Within r²SCAN, tetragonal Pd9AgZn2 [P4/mmm, tetragonal] is found to have a bulk modulus of 166 GPa.
Within r²SCAN, hexagonal YNi4Ga6 [P-6m2, hexagonal] is found to have a bulk modulus of 132 GPa.